trigonal SrSnIrO6 in #163 by r²SCAN → Cv (T = 50 K) 33.3 J/(mol K), Cv (T = 100 K) 75.6 J/(mol K), Cv (T = 200 K) 135.9 J/(mol K), Cv (T = 298 K) 171.0 J/(mol K), Cv (T = 600 K) 207.9 J/(mol K), Cv (T = 1000 K) 217.8 J/(mol K)